Simulation summary

## LaMn3Sc4O12 in Im-3
r²SCAN+U results
highest O NQR frequency: 0.817 MHz